DFT results

Within r2SCAN+U, Ba4Mo3O10 (space group I4/mmm) is found to have a maximum on-site magnetic moment of 1.06 μB, a spontaneous magnetization of 0.00 T and an energy by which FM order is favored over the best competing order of -142 meV per magnetic atom.